{"formula": "Cs6RaCl8", "sg": "Fm-3m", "xc": "r2SCAN+rVV10", "unit cell volume [Å³]": 2668, "number of formula units Z": 4}
{"formula": "Al2Au2Hf3NiSn", "sg": "Imm2", "xc": "PBEsol", "volume of the conventional unit cell (18 atoms) [Å³]": 351.9}
{"formula": "rutile O2Ta", "sg": "P42/mnm", "xc": "r2SCAN", "unit cell volume (Z = 2) [Å³]": 70.57, "volume per atom [Å³]": 11.76}
{"formula": "InSn4Bi4Sb3 (indium tin bismuth antimonide)", "sg": "P3m1", "xc": "r2SCAN+rVV10", "unit-cell volume [Å³]": 370.4, "number of atoms in the cell": 12}
{"formula": "SrAg2Se2 (strontium silver selenide)", "sg": "R-3m", "xc": "r2SCAN", "unit cell volume (hexagonal axes) [Å³]": 361.4, "number of formula units Z": 3, "volume per atom [Å³]": 24.09}
{"formula": "B2CuO4", "sg": "I-4", "xc": "r2SCAN+U", "unit cell volume [Å³]": 114.9, "number of atoms in the cell": 14}
{"formula": "Li4MgRh3O8 (lithium magnesium rhodium oxide)", "sg": "R-3m", "xc": "r2SCAN", "cell volume (hexagonal axes, 48 atoms) [Å³]": 443.0, "volume per atom [Å³]": 9.230}
{"formula": "BaSrZrTiO6", "sg": "Pmm2", "xc": "PBEsol", "unit cell volume [Å³]": 134.5, "number of atoms in the cell": 10}
{"formula": "BiC2LiZr4", "sg": "P-6m2", "xc": "vdW-DF-cx", "conventional cell volume [Å³]": 149.9, "number of formula units Z": 1}
{"formula": "Pd2Cu5Hg2 intermetallic", "sg": "Cmmm", "xc": "r2SCAN", "cell volume V (Z = 2) [Å³]": 262.8}
{"formula": "Na2NiO2", "sg": "Immm", "xc": "MACE-MPA-0 (machine-learned potential)", "unit cell volume [Å³]": 134.3, "number of atoms in the cell": 10}
{"formula": "LiFeS2 (lithium iron sulfide)", "sg": "I-42d", "xc": "PBE", "conventional cell volume (16 atoms) [Å³]": 313.8}
{"formula": "Au2Al intermetallic", "sg": "Pnma", "xc": "r2SCAN", "unit cell volume (12 atoms) [Å³]": 199.6}
{"formula": "LaFeGa5 intermetallic", "sg": "P4/mmm", "xc": "r2SCAN", "remark": "not the ground state; doubtful", "unit cell volume (Z = 1) [Å³]": 130.5}
{"formula": "KNaRuBr6 (potassium sodium ruthenium bromide)", "sg": "P312", "xc": "r2SCAN+rVV10", "unit-cell volume [Å³]": 289.6, "number of formula units Z": 1, "volume per atom [Å³]": 32.18}
{"formula": "Al3MgN6ScSi", "sg": "P21", "xc": "r2SCAN", "unit cell volume (Z = 2) [Å³]": 264.5}